DFT results

Pr3Rh2Sn2 (space group Pbcm, No. 57) by r2SCAN meta-GGA -> average volume per atom 25.1 A^3/atom